DFT results

Task: estimate the DFT-PBE result for ZrTiO4 (#115).
Answer: volume of the conventional unit cell (6 atoms) 65.20 Å³

Q: What does mBEEF give for pyrite-type Ir3Te8 (#148)?
A: The conventional cell volume (hexagonal axes, 33 atoms) is 792.8 Å³.